Computed values

crystal & space group & functional & remark & result \\
\hline
PdPt$_2$Ge$_4$ & C2/m & r2SCAN meta-GGA & - & volume of the unit cell (14 atoms) 242.3 Å³ \\
Ni$_2$AgAu & P2/m & HSE06 hybrid DFT & doubtful: the cell isn't fully relaxed & cell volume V (Z = 1) 59.71 Å³ \\
CaPt$_4$Ga$_2$Al & R$\bar{3}$m & r2SCAN meta-GGA & - & unit-cell volume (hexagonal axes, Z = 3) 412.8 Å³; volume per atom 17.20 Å³ \\
SrBiCuSe$_3$ & Cmcm & SevenNet-l3i5 (machine-learned potential) & - & volume of the conventional unit cell (Z = 4) 614.9 Å³ \\
TiNiSi$_4$ & C2/m & DFT-LDA & - & unit cell volume 170.3 Å³; number of atoms in the cell 12 \\
YZr$_3$ & P6$_3$/mmc & r2SCAN+SOC & - & cell volume (8 atoms) 203.0 Å³ \\
MnP-type NiSi & Pnma & DFT (PBE) & - & conventional cell volume 97.76 Å³; number of atoms in the cell 8 \\
BaBO$_3$ & P1 & DFT (PBEsol) & - & unit-cell volume (Z = 2) 154.7 Å³ \\
rock-salt SrTe & Fm$\bar{3}$m & revPBE & - & unit-cell volume (8 atoms) 311.6 Å³ \\
LaGaWO$_6$ & P312 & HSE06 hybrid DFT & - & unit-cell volume 119.2 Å³; number of atoms in the cell 9 \\
Gd$_2$Ni$_2$O$_7$ & Fd$\bar{3}$m & r2SCAN meta-GGA & - & unit cell volume 972.4 Å³; number of atoms in the cell 88 \\
ScAgCuIn & F$\bar{4}$3m & HSE06 hybrid DFT & - & volume of the conventional unit cell 287.7 Å³; number of formula units Z 4 \\